Calculations on Ga5AlSn in P4/mmm, #123 with r²SCAN yield a formation energy per atom of 0.14 eV per atom.
With rVV10, we obtain for HgSnSe2 in P4/mmm, #123 a formation energy per atom of -0.27 eV per atom.
Calculations on Li2SnGeSe2S2 in Fmm2, #42 with HSE06 yield a formation energy per atom of -0.79 eV per atom.
With r²SCAN+rVV10, we obtain for Fr3P2 in C2/c, #15 a formation energy per atom of -0.44 eV per atom.
With r²SCAN, we obtain for SrMn6Ge6 in Cmmm a formation energy per atom of -0.17 eV per atom.
Calculations on CeNi5B2 in Immm, #71 with r²SCAN yield a formation energy per atom of -0.39 eV per atom.
Calculations on Y2MgRh4P3 in P-4m2, #115 with r²SCAN yield a formation energy per atom of -1.12 eV per atom.
With r²SCAN+rVV10, we obtain for C14H32Br6P2Se in P-1 a formation energy per atom of -0.23 eV per atom.
With r²SCAN, we obtain for CrFe8 in I4/mmm, #139 a formation energy per atom of 0.02 eV per atom.
With r²SCAN+D3(BJ), we obtain for Hf6P3SeS5 in Cm, #8 a formation energy per atom of -1.66 eV per atom.
Calculations on TaTe2 in P-6m2, #187 with r²SCAN+D3(BJ) yield a formation energy per atom of -0.39 eV per atom.
With vdW-DF3-opt2, we obtain for tetragonal U3Si a formation energy per atom of -0.24 eV per atom. Measurements on it find a formation enthalpy of -22 kcal/mol (298 K).
Calculations on BaZnSnSi2 in I-4m2, #119 with r²SCAN+SOC yield a formation energy per atom of -0.16 eV per atom.
With r²SCAN+rVV10, we obtain for Heusler Pd2TiIn a formation energy per atom of -0.63 eV per atom.
With r²SCAN, we obtain for Zr3MnAl3Si2 in P-62m, #189 a formation energy per atom of -0.61 eV per atom.
Calculations on Ba2RuZnN in P4/mmm with SevenNet-0 (machine-learned potential) yield a formation energy per atom of -0.25 eV per atom.
Calculations on Ca2MgPt4Ga3 in P-4m2, #115 with r²SCAN yield a formation energy per atom of -0.95 eV per atom.
Calculations on Ag3VS4 in Pmn21, #31 with r²SCAN yield a formation energy per atom of -0.50 eV per atom.
With PET-MAD-S 1.6 (machine-learned potential), we obtain for AgCu3Au3In in P-6m2, #187 (3 + 3 superlattice) a formation energy per atom of 0.01 eV per atom.
With rMS-RPBEl, we obtain for VB2 in R-3m a formation energy per atom of -0.63 eV per atom. When VB2 (P6/mmm) is measured, the formation enthalpy is -203.76 kJ/mol, or -0.70394 eV/atom (298 K).
With r²SCAN, we obtain for Nb2FeCo9 in P4/mmm a formation energy per atom of 0.01 eV per atom.
Calculations on Ti2ZnGa5 in Cmmm, #65 with r²SCAN yield a formation energy per atom of -0.33 eV per atom.
With r²SCAN, we obtain for Li2TcF7 in C2/c, #15 a formation energy per atom of -2.66 eV per atom.
With r²SCAN+rVV10, we obtain for Rb2VSe2S in C2/m, #12 a formation energy per atom of -1.30 eV per atom.
With r²SCAN, we obtain for LaOsN3 in P21/c, #14 a formation energy per atom of -0.51 eV per atom.
With PBEsol, we obtain for CsK2MnSe4 in I-42m, #121 a formation energy per atom of -0.76 eV per atom.
With PBE, we obtain for O'3-NaNiO2 in C2/m a formation energy per atom of -1.12 eV per atom.
With r²SCAN, we obtain for YNiZn11 in C2/m a formation energy per atom of -0.25 eV per atom.
Calculations on ZrSi in F-43m, #216 with r²SCAN+rVV10 yield a formation energy per atom of 0.38 eV per atom. As measured, ZrSi (FeB type, Pnma) has a formation enthalpy of -37 kcal/mol (298 K).
Calculations on Pb3Ge3S2Se2Te2 in Cm, #8 with PBEsol yield a formation energy per atom of -0.30 eV per atom.
With rMS-RPBEl, we obtain for Ni6Ga4AlSi in I4/mmm, #139 (remark: doubtful: it includes the strain energy of another functional's geometry) a formation energy per atom of -0.47 eV per atom.
Calculations on LaAlNpO6 in P-31c with r²SCAN yield a formation energy per atom of -3.31 eV per atom.